DFT results

According to DFT (r2SCAN), Y₆Pd₅Pt in No. 65 has a states at the Fermi level per eV per atom of its element (Y 4d) of 0.66, a states at the Fermi level per eV per atom of its element (Pd 4d) of 0.18 and a states at the Fermi level per eV per atom of its element (Pt 5d) of 0.19.
At the DFT (r2SCAN) level, NiRh₂Zn₃ in No. 123 shows a formation energy of -0.39 eV per atom.
At the r2SCAN+U level, a randomly mixed alloy of Ni₀.₃₃₃Zn₂.₆₆₇V₂O₈ in No. 64 shows a mixing energy of 0.2 meV/atom, an interaction parameter of 0.010 eV per shared site, a net spin moment of 0.00 μB/atom, a density of 4.91 g/cm³ and a volume above Vegard's law of 0.0 %.
According to DFT (r2SCAN), KTbS₂ in No. 166 has a shear modulus of 31 GPa and a Young's modulus of 76 GPa.
According to HISS, Nb₄Ir in No. 87 has a density of states within about 0.2 eV of the Fermi level of 0.433 states/eV per atom, a shear modulus (Hill average) of 79.51 GPa, a Young's modulus (Hill average) of 214.1 GPa, an elastic constant C11 of 350.3 GPa, an elastic constant C12 of 172.0 GPa and an elastic constant C13 of 179.2 GPa.
According to DFT (r2SCAN), Ca₂BiO₂(AsO₄) in No. 36 has a hole mass (along c) of 5.6 m_e, a hole mass (along b) of 8.5 m_e and a hole mass (along a) of 19 m_e.
At the hybrid DFT (HSE06) level, Ag₂PbTiF₈ in No. 10 shows a computed least direct gap of 3.61 eV, a computed band gap with spin-orbit coupling of 3.45 eV and a computed least direct gap with spin-orbit coupling of 3.52 eV.
At the DFT (r2SCAN) level, V8Cr2Mn in C2/m shows a states at the Fermi level per eV per atom of its element (V 3d) of 1.01, a states at the Fermi level per eV per atom of its element (Cr 3d) of 0.68 and a states at the Fermi level per eV per atom of its element (Mn 3d) of 0.52.
According to r2SCAN with HSE06 band edges, Ti(Ta) in ferroelectric lithium tantalate has a zero phonon line (electron capture at charge 0) of 4.37 eV, a relaxation energy (electron capture at charge 0) of 1.29 eV, a mean phonon energy (electron capture at charge 0) of 56 meV, a lower bound on the Huang Rhys factor (electron capture at charge 0) of 22.9, a classical barrier to nonradiative capture (electron capture at charge 0) of 1.85 eV and an emission peak if radiative (electron capture at charge 0) of 3.09 eV.
According to r2SCAN+rVV10, CsHgInBr4 in C2/m has a volume of 38.2 Å³ per atom.
According to DFT (LDA), CaPtGeSi₂ (100) in No. 107 (10.7 Å slab) (remark: doubtful: it includes the strain energy of another functional's geometry) has a surface energy of 1.07 J/m².
According to DFT (r2SCAN), monoclinic potassium erbium double tungstate has a bulk modulus of 107 GPa.